At the DFT-HSE06 level, La on Zr's site next to La on Zr's site in monoclinic ZrO2 (P21/c) (remark: the host may rearrange around La_Zr–La_Zr(+2)) shows a net magnetic moment of the defect with charge +2 of 2 μB. At the DFT-HSE06 level, fluorine replacing oxygen neighboring zirconium replacing aluminum (F_O–Zr_Al) in corundum (Al2O3) shows a net magnetic moment of the defect with charge +2 of 0 μB, a net magnetic moment of the defect with charge +1 of 1 μB, a net magnetic moment of the defect with charge -1 of 1 μB and a net magnetic moment of the defect with charge -2 of 0 μB. According to DFT-HSE06, carbon replacing gallium neighboring lithium replacing gallium (C_Ga–Li_Ga) in GaN has a net magnetic moment of the defect with charge +1 of 2 μB, a net magnetic moment of the defect with charge 0 of 1 μB and a net magnetic moment of the defect with charge -1 of 0 μB.